With r²SCAN, we obtain for BiGa2AlS6 (space group C2/c) a nearest neighbours (Ga–S) of 2.22 Å, a nearest neighbours (Al–S) of 2.24 Å and a nearest neighbours (Bi–S) of 2.79 Å.
With r²SCAN, we obtain for Ba5La (space group Cm) a nearest neighbours (Ba–La) of 4.15 Å and a nearest neighbours (Ba–Ba) of 4.25 Å.
With r²SCAN, we obtain for YMg11Ag (space group C2/m) a nearest neighbours (Mg–Ag) of 2.86 Å, a nearest neighbours (Mg–Mg) of 2.87 Å and a nearest neighbours (Y–Mg) of 3.54 Å.
With r2SCAN+rVV10, we obtain for SrCaIrZn (space group R3m) a nearest neighbours (Ir–Zn) of 2.48 Å, a nearest neighbours (Ca–Zn) of 3.03 Å and a nearest neighbours (Sr–Ir) of 3.19 Å.